Simulation summary

With DFT-HSE06, we obtain for Sb2SiS4F4 (C2, no. 5) a computed smallest direct band-gap energy Eg,dir of 2.85 eV.
Calculations on TlBa2TaO6 (I4/m, no. 87) with r²SCAN+rVV10 yield a computed smallest direct band-gap energy Eg,dir of 3.04 eV.
With DFT-HSE06, we obtain for SrBeO2 (Cmce, no. 64) a computed smallest direct band-gap energy Eg,dir of 6.14 eV.
With DFT-HSE06, we obtain for potassium germanium bromide (P2_1/m, no. 11) a computed smallest direct band-gap energy Eg,dir of 3.94 eV.
Calculations on CuAlTe2 (I-42d) with DFT-HSE06 yield a computed smallest direct band-gap energy Eg,dir of 2.20 eV. In the lab, it shows a band gap of 2.06 eV (chalcopyrite, 300 K).
Calculations on Ba2PbTeO6 (R-3, no. 148) with DFT-HSE06 yield a computed smallest direct band-gap energy Eg,dir of 4.02 eV.
Calculations on Pb3V2O8 (C2/c) with DFT-HSE06 yield a computed smallest direct band-gap energy Eg,dir of 4.13 eV and a computed band gap including spin-orbit coupling of 3.94 eV.
With DFT-r2SCAN, we obtain for CdMn3S4 (P-43m, no. 215) a computed smallest direct band-gap energy Eg,dir of 2.32 eV.
Calculations on Cs4Sb2I3Cl9 (Cm, no. 8) with HSEsol yield a computed smallest direct band-gap energy Eg,dir of 1.22 eV, a computed band gap including spin-orbit coupling of 1.03 eV, a density of 3.78 g cm⁻³ and an energy above the lowest-energy combination of other phases of 32 meV/atom.
With DFT-r2SCAN, we obtain for U2O3(AsO4)(PO4) (I-4m2, no. 119) a computed smallest direct band-gap energy Eg,dir of 2.32 eV.
Calculations on Ac2GeI2 (R-3m) with DFT-HSE06 yield a computed smallest direct band-gap energy Eg,dir of 0.87 eV and a computed band gap including spin-orbit coupling of 0.79 eV.
With DFT-HSE06, we obtain for RhSeCl (P3m1) a computed smallest direct band-gap energy Eg,dir of 2.40 eV.